DFT results

X1-lutetium monosilicate, vacant oxygen site (Va_O), reduced coordinates (0.4, 0.7, 0.5), position 4e by r2SCAN with HSE06 band edges (remark: further charges may be stable) => zero-phonon transition energy for electron capture by the q = +1 defect 3.40 eV, lattice relaxation energy for electron capture by the +1 charge state 1.32 eV, ⟨ħω⟩ (e⁻ capture, initial q = +1) 67 meV, lower bound to the Huang-Rhys S factor for electron capture at a centre in charge state +1 19.6, classical electron capture barrier ΔEb (initial charge +1) 0.82 eV, emission peak energy for radiative electron capture in charge state +1 2.08 eV